r2SCAN run on BaAg2Al6 [P4/mmm] finished: bulk modulus K = 64 GPa
SevenNet-0 (machine-learned potential) run on Lu2B2O4SeS [Cm] finished: bulk modulus K = 54 GPa
r²SCAN+rVV10 run on InYTe2 [P2/m] finished: bulk modulus K = 30 GPa
r2SCAN run on CuPdZr [I4mm] finished: bulk modulus K = 153 GPa